r²SCAN+rVV10 predicts that Bi4Au2Ba (space group P4_2/mnm) has a Bi NQCC (absolute value) of 346 MHz and a highest NQR transition frequency for Bi of 56.9 MHz.
HSE gives thortveitite-type cadmium pyrovanadate a computed lowest direct bandgap of 4.21 eV and a computed E_g^SOC of 3.95 eV.